## hexagonal V₃Mo₃Ge₂Si in P-62m
DFT-LDA results
volume of the conventional unit cell: 125.5 Å³
number of formula units Z: 1
volume per atom: 13.94 Å³

## monoclinic Si₄Ge₃Sn in Cm
GFN1-xTB (tight binding) results
volume of the conventional unit cell: 381.9 Å³
number of formula units Z: 2
volume per atom: 23.87 Å³